At the r2SCAN level, orthorhombic Y2Ru2Ir3B4 (space group #69) shows a plasma energy of 3.12 eV, a v_F,rms of 3.03 ×10⁵ m/s, a resistivity–mean free path product (ρλ) of 17.8 ×10⁻¹⁶ Ω m², an ω_p,min of 2.80 eV, a maximum plasma frequency of 3.64 eV and a ρ_0λ along the best axis of 15.2 ×10⁻¹⁶ Ω m².

At the r2SCAN+rVV10 level, monoclinic ZnGa2Cl6 (space group #15) shows a cell volume per atom of 26.1 A^3/atom.

At the r2SCAN+rVV10 level, KCd4Sb3 (space group R-3m) shows a Fermi-level DOS projected onto Cd 4d orbitals (per eV per Cd atom) of 0.002, a Fermi-level DOS projected onto Sb 5s orbitals (per eV per Sb atom) of 0.001 and a Fermi-level DOS projected onto Sb 5p orbitals (per eV per Sb atom) of 0.065.

According to r2SCAN+U, orthorhombic AmV2O5 (space group #59) has a total magnetic moment per atom of 1.12 μ_B/atom.

According to r2SCAN, orthorhombic Dy2Rh3Ge5 (space group #72) has a reflectance (λ = 450 nm) of 43 %, a reflectance (λ = 550 nm) of 44 %, a reflectance (λ = 633 nm) of 45 % and a reflectance (λ = 650 nm) of 46 %.

According to r2SCAN, cubic Cu7Zn (space group #225) has a 400–700 nm absorption cross section per volume of a sphere in water in the small-particle limit of 28 μm²/μm³ and a 700–1350 nm absorption cross section per volume of a sphere in water in the small-particle limit of 0.86 μm²/μm³.

At the r2SCAN level, orthorhombic CaMg4Ga (space group #51) shows a ΔH_f of -0.16 eV/atom.

According to r2SCAN, orthorhombic Cr3IrB3 (space group #63) has a cell volume per atom of 9.9 A^3/atom.